Calculated properties

zinc blende AgI by DFT (PBE) -> cell volume 290.7 Å³, number of formula units Z 4
Ge1 Na1 Nb1 O5 (P2$_{1}$/c) by r2SCAN meta-GGA -> cell volume (Z = 4) 412.2 Å³, volume per atom 12.88 Å³
Hf2 Ir1 Nb1 O8 (Cmm2) by r2SCAN meta-GGA -> cell volume (24 atoms) 286.2 Å³
As2 Ba1 O8 Zn2 (P2$_{1}$/c) by r2SCAN meta-GGA -> cell volume 832.5 Å³, number of formula units Z 4
KBaI3 (P4/mbm) by r2SCAN meta-GGA -> cell volume 549.7 Å³, number of formula units Z 2
Ni1 W3 (P-1) by r2SCAN meta-GGA -> cell volume 1163 Å³, number of atoms in the cell 80
Ga2 Si1 Te1 (I-42d) by HSE06+D3 -> cell volume (Z = 4) 398.4 Å³
Cd1 Ga1 O1 Y2 (P4/mmm) by r2SCAN meta-GGA -> cell volume (Z = 1) 101.6 Å³
Ba1 Co1 P2 Rh1 (I-4m2) by r2SCAN meta-GGA -> cell volume 187.6 Å³, number of formula units Z 2
KScSi2O5(OH)2 (P21) by r²SCAN+rVV10 -> cell volume (26 atoms) 315.1 Å³
TiP-type MoC by PET-OMat-S (machine-learned potential) -> cell volume 83.57 Å³, number of atoms in the cell 8
NaSbTe2 (R-3m) by optB86b-vdW -> cell volume (hexagonal axes, Z = 3) 377.3 Å³
O3 Sc1 Tm1 (Pnma) by DFT (PBE) -> cell volume 243.8 Å³, number of formula units Z 4
Fr3 S1 Te1 (P-6) by DFT (PBEsol) -> cell volume (Z = 2) 465.2 Å³
La1 Nb1 O4 (P2$_{1}$/c) by r2SCAN meta-GGA -> cell volume 169.0 Å³, number of atoms in the cell 12
NbTiC2 (P4/mmm) by WC -> cell volume (Z = 1) 42.49 Å³
Ag3SeO4F (P-43m) by optB86b-vdW -> cell volume 133.3 Å³, number of atoms in the cell 9
Cu1 Ga2 Y4 Zn1 (R-3m) by DFT (PBEsol) -> cell volume (hexagonal axes) 517.6 Å³, number of atoms in the cell 24
Ni (Fm-3m) by CHGNet 0.3.0 (machine-learned potential) -> cell volume (4 atoms) 43.00 Å³
Mn1 O5 V2 (Cmcm) by r²SCAN+U -> cell volume (Z = 4) 365.8 Å³
K3 S1 Sb1 Se3 (Cmc2$_{1}$) by r²SCAN+rVV10 -> cell volume (32 atoms) 982.4 Å³
3C-AlN by r2SCAN meta-GGA -> cell volume (8 atoms) 83.29 Å³
Co2 Ni1 Sb3 Y1 Zr2 (Imm2) by r2SCAN meta-GGA -> cell volume (18 atoms) 349.2 Å³
Ge1 Li2 Se4 Th1 (P2/m) by DFT-LDA -> cell volume (Z = 1) 176.9 Å³, volume per atom 22.12 Å³
Ag1 As4 Au1 Li2 (P1) by PBEsol0 -> cell volume 156.5 Å³, number of atoms in the cell 8, volume per atom 19.56 Å³
La2 N3 O1 Ta1 (Immm) by HISS -> cell volume (Z = 2) 204.8 Å³
Al1 As3 B1 In1 (Pmn2$_{1}$) by r²SCAN+D3(BJ)-ATM -> cell volume 250.5 Å³, number of formula units Z 2
Al1 As3 Ga3 N1 (R3m) by r2SCAN meta-GGA -> cell volume (hexagonal axes, 24 atoms) 473.9 Å³
Mn3 N4 (P-3m1) by r²SCAN+rVV10 -> cell volume 74.27 Å³, number of atoms in the cell 7
Ti4FeSb2 (I4/mcm) by r2SCAN meta-GGA -> cell volume (Z = 4) 521.1 Å³, volume per atom 18.61 Å³
2H-GaAs by DFT (PBE) -> cell volume 95.90 Å³, number of atoms in the cell 4
Ge2 Mn2 Tm1 (I4/mmm) by r2SCAN meta-GGA (remark: doubtful) -> cell volume (Z = 2) 184.8 Å³, volume per atom 18.48 Å³